Within r²SCAN+U, inverse trirutile Cr2WO6 (P42/mnm) (at 300 K) is found to have a median free path ℓ of the phonons that carry heat of 160 nm, a median vg of heat-carrying phonons of 3.8 km s⁻¹ and a median relaxation time of heat-carrying phonons of 32 ps.

NiAlS2 (I212121) (at 300 K) was studied in r2SCAN, where its median free path ℓ of the phonons that carry heat equals 58 nm, its median vg of heat-carrying phonons equals 2.9 km s⁻¹ and its median relaxation time of heat-carrying phonons equals 18 ps.

TmOI (P4/nmm) (at 600 K) was studied in r²SCAN+rVV10, where its median free path ℓ of the phonons that carry heat equals 5.0 nm, its median vg of heat-carrying phonons equals 2.3 km s⁻¹ and its median relaxation time of heat-carrying phonons equals 2.5 ps.

alpha-Mg3N2 (absolute temperature 600 K) was studied in r2SCAN, where its median free path ℓ of the phonons that carry heat equals 26 nm, its median vg of heat-carrying phonons equals 5.1 km s⁻¹ and its median relaxation time of heat-carrying phonons equals 4.9 ps.

Within r²SCAN+rVV10, TiSb3S8 (R-3m) (absolute temperature 600 K) is found to have a median free path ℓ of the phonons that carry heat of 32 nm, a median vg of heat-carrying phonons of 2.9 km s⁻¹ and a median relaxation time of heat-carrying phonons of 13 ps.

Within r²SCAN+rVV10, TeSe2 (C2) (absolute temperature 600 K) is found to have a median free path ℓ of the phonons that carry heat of 8.6 nm, a median vg of heat-carrying phonons of 1.8 km s⁻¹ and a median relaxation time of heat-carrying phonons of 4.7 ps.

Mg2MnTe3 (Cc) (absolute temperature 300 K) was studied in r²SCAN+rVV10, where its median free path ℓ of the phonons that carry heat equals 180 nm, its median vg of heat-carrying phonons equals 1.9 km s⁻¹ and its median relaxation time of heat-carrying phonons equals 96 ps.

Within r2SCAN, CaLu2O4 (Pnma) (absolute temperature 300 K) is found to have a median free path ℓ of the phonons that carry heat of 16 nm, a median vg of heat-carrying phonons of 2.6 km s⁻¹ and a median relaxation time of heat-carrying phonons of 4.6 ps.

YZnSbO (P4/nmm) (at 600 K) was studied in r2SCAN, where its median free path ℓ of the phonons that carry heat equals 2.4 nm, its median vg of heat-carrying phonons equals 2.4 km s⁻¹ and its median relaxation time of heat-carrying phonons equals 1.2 ps.

Within r²SCAN+rVV10, Cs2LiNbS4 (P-1) (absolute temperature 300 K) is found to have a median free path ℓ of the phonons that carry heat of 13 nm, a median vg of heat-carrying phonons of 1.6 km s⁻¹ and a median relaxation time of heat-carrying phonons of 7.0 ps.

PdSeO3 (P21/m) (absolute temperature 600 K) was studied in r²SCAN+rVV10, where its median free path ℓ of the phonons that carry heat equals 17 nm, its median vg of heat-carrying phonons equals 2.1 km s⁻¹ and its median relaxation time of heat-carrying phonons equals 7.0 ps.

Li2FeSiO4 (P21/c) (at 300 K) was studied in r²SCAN+U, where its median free path ℓ of the phonons that carry heat equals 75 nm, its median vg of heat-carrying phonons equals 3.4 km s⁻¹ and its median relaxation time of heat-carrying phonons equals 18 ps.